First-principles data

Compound; Symmetry; System; Method; Result
titanium arsenide (TiAs); P-6m2, hexagonal; biaxially strained by -3% in the (0001) plane; r2SCAN; out-of-plane strain normal to (0001) 1.890 %
MgGa2I8; C2/m, monoclinic; -; r²SCAN+rVV10; "hole effective mass along b 0.76 m0; mh at 11° to the (001) plane normal 3.2 m0; effective mass of holes at 11° to the a-axis 5.4 m0"
AgRhTe4; P2/m; -; r2SCAN; "modulus of elasticity in shear 24 GPa; Young's modulus E 59 GPa"
Ba3Sc2O5S; P4/mmm; electrons; HSE06 with spin–orbit coupling; "thermopower at 900 K for a doping level of 1e+18 cm⁻³ -612 μV K⁻¹; thermopower at 900 K for a doping level of 1e+19 cm⁻³ -415 μV K⁻¹; thermopower at 900 K for a doping level of 1e+20 cm⁻³ -230 μV K⁻¹; thermopower at 900 K for a doping level of 1e+21 cm⁻³ -87 μV K⁻¹"